First-principles data

Within r2SCAN, Cu2MnS3 (space group Cmc21) is found to have a magnetic moment per atom of 0.50 μB/atom.

Sr3CaPtO6 (space group R-3c) was studied in r2SCAN, where its 298 K rms displacement ⟨u_c²⟩^(1/2) of oxygen atoms equals 0.076 Å and its O RMS displacement ⊥ c at 298 K equals 0.084 Å.

BrGa3Na4O12Si3 sodalite was studied in r2SCAN, where its one-dimensional rms displacement of Na atoms at 298 K equals 0.132 Å, its one-dimensional rms displacement of Ga atoms at 298 K equals 0.086 Å, its one-dimensional rms displacement of Si atoms at 298 K equals 0.082 Å, its one-dimensional rms displacement of O atoms at 298 K equals 0.110 Å and its one-dimensional rms displacement of Br atoms at 298 K equals 0.157 Å.

BaSrMgMoO6 (space group F-43m) was studied in r²SCAN+D3(BJ), where its average volume per atom equals 12.7 A^3/atom.

Within r2SCAN, Hf2CoRhBi2 (space group Pm) is found to have an energy spacing of the two uppermost valence bands of 0.00 eV.

A neutral vacant rhodium site in La3Rh7Zn2 (space group #166) (site 18h at 0.17 0.83 0.25, Rh-rich) was studied in r2SCAN, where its formation energy of the unrelaxed defect equals 2.05 eV and its ΔM_tot equals 0.0 Bohr magnetons.

Within r²SCAN shifted to the HSE06 gap, M-DyO4Ta (remark: 4f levels left out) is found to have a direct absorption edge (α = 1 μm⁻¹) of 6.02 eV, a calculated excess of the optical onset over the energy gap of 0.28 eV, a direct absorption edge (α = 10 μm⁻¹) of 6.27 eV, a direct contribution to the absorption coefficient at 589 nm of 0.00 per μm and a theoretical maximum power conversion efficiency of a 0.5 μm thick solar cell from direct absorption of 0.0 %.

Within HSE06, N incorporated on Ge or Si sites at the SiO2/Si0.75Ge0.25(001) heterojunction interface (1.66×10¹⁴ per cm²) (remark: another sort of site lies lower; a lone dopant may differ; an idealized interface; this method failed its lab check) is found to have a segregation energy E_seg from the Si0.75Ge0.25 interior of -1.34 eV and an upward shift of the SiO2 band edges relative to those of Si0.75Ge0.25 caused by the dopant of -0.10 eV.

CaLa2MgRu (space group P4/mmm) was studied in r2SCAN, where its La quadrupolar coupling magnitude equals 47.9 MHz, its highest ν_NQR(La) equals 9.87 MHz, its principal component of the electric field gradient at the magnesium site equals -3.46 ×10²¹ V/m², its ηQ(Mg) equals 0.00, its Mg quadrupolar coupling magnitude equals 16.6 MHz and its highest ν_NQR(Mg) equals 4.99 MHz.

Within HSE06 with spin–orbit coupling, electrons in tetragonal FOY is found to have a S (900 K, doping 1e+18 cm⁻³) of -559 μV/K, a S (900 K, doping 1e+19 cm⁻³) of -362 μV/K and a S (900 K, doping 1e+20 cm⁻³) of -176 μV/K.

Within r2SCAN, GePdS (space group #29) is found to have a C11 of 234 GPa, a C12 of 64.8 GPa, a C13 of 60.6 GPa, a C22 of 233 GPa, a C23 of 53.9 GPa and a C33 of 241 GPa.

Within r²SCAN+rVV10 with HSE06 band edges, a vacant selenium site in ordered Sb2Se0.75S2.25 (space group #2) (site 2i at 0.27 0.3 0.29) (remark: further charges may be stable) is found to have a ZPL (e⁻ capture at q = +1) of 0.87 eV, a Franck–Condon relaxation energy on electron trapping by the +1 charge state of 0.62 eV, an avg. phonon energy (e⁻ capture at q = +1) of 14 meV, a HR factor S, lower limit (e⁻ capture, charge state +1) of 44.9 and a classical CC-diagram barrier to nonradiative electron trapping by a defect of charge +1 of 0.03 eV.